## CdB2 (space group P6/mmm, no. 191)
SevenNet-0 (machine-learned potential) results
remark: doubtful: it relaxed to a cell whose proportions differ from the given one's by over 8%
cell volume: 33.36 Å³
number of atoms in the cell: 3

## Li9BN4 (space group C2/m, no. 12)
r²SCAN results
cell volume: 281.1 Å³
number of formula units Z: 2

## HoScO2Cl2 (space group Pmmn, no. 59)
r2SCAN+rVV10 results
volume of the conventional unit cell (12 atoms): 216.0 Å³
volume per atom: 18.00 Å³

## ScInN2 (space group C2/m)
PET-MAD-S 1.6 (machine-learned potential) results
cell volume: 191.1 Å³
number of formula units Z: 4

## K2BrCl (space group Fd-3m, no. 227)
HSEsol results
cell volume V: 2092 Å³
number of formula units Z: 16
volume per atom: 32.68 Å³

## ordered Sn2.5Ge0.5C2 (space group Cm, no. 8)
HSE06 results
cell volume (20 atoms): 358.5 Å³
volume per atom: 17.93 Å³

## cotunnite-type SrH2 (space group Pnma, no. 62)
MACE-MPA-0 (machine-learned potential) results
volume of the unit cell: 182.2 Å³
number of atoms in the cell: 12
volume per atom: 15.18 Å³

## Cu2ZnSiS3Te (space group Cc, no. 9)
SevenNet-0 (machine-learned potential) results
unit cell volume: 653.5 Å³
number of atoms in the cell: 32

## As2SSeI2 (space group Pmn2_1, no. 31)
PET-MAD-S 1.6+D3(BJ) (machine-learned potential) results
cell volume (12 atoms): 339.4 Å³

## NbSSe (space group R3m, no. 160)
vdW-DF-C09 results
unit-cell volume (hexagonal axes, 9 atoms): 179.3 Å³

## MgSiP2 (space group Pna2_1, no. 33)
r²SCAN results
volume of the unit cell (Z = 4): 334.7 Å³
volume per atom: 20.92 Å³

## MoSSe (space group P6_3mc, no. 186)
LDA results
cell volume (Z = 2): 108.3 Å³

## pyrite-type HAlO2
PBEsol results
unit cell volume: 108.2 Å³
number of formula units Z: 4
volume per atom: 6.763 Å³

## GaAlNAs (space group R3m, no. 160)
PET-OMAD-S (machine-learned potential) results
unit-cell volume (hexagonal axes): 197.8 Å³
number of atoms in the cell: 12
volume per atom: 16.49 Å³

## La3SbSe3 (space group R3c, no. 161)
r²SCAN results
unit cell volume (hexagonal axes): 1198 Å³
number of formula units Z: 6
volume per atom: 28.52 Å³

## HfNb3O8 (space group P-42m, no. 111)
PBEsol results
unit cell volume: 127.4 Å³
number of formula units Z: 1